First-principles data

Q: What does r²SCAN+U give for the (111) face of double perovskite Ba$_{2}$MnMoO$_{6}$ (a half layer of Mn termination above BaO$_{3}$, from the bulk band edges)?
A: The surface ionization energy is 3.45 eV.

Task: estimate the r²SCAN result for Tm3Ni6Si2 (Im-3m).
Answer: bulk modulus 137 GPa